DFT results

According to r2SCAN with spin-orbit coupling, BiInO2 (P63/mmc) has a signed inversion gap at the r2SCAN level (positive if normal, negative if inverted) of 0.26 eV.